First-principles data

With r²SCAN+rVV10, we obtain for InP (111)B (F-43m) on WSe2 (0001) (P63/mmc), lattice match 2 an ideal work of separation of 0.325 J m⁻², a minimum interfacial distance of 2.76 Å and a dipole-induced potential shift at the interface of 0.482 eV. With r²SCAN+rVV10, we obtain for TiO2 (101) (I41/amd) on SnWO4 (010) (Pnna) an ideal work of separation of 0.35 J m⁻², a minimum interfacial distance of 2.48 Å and a dipole-induced potential shift at the interface of -0.07 eV.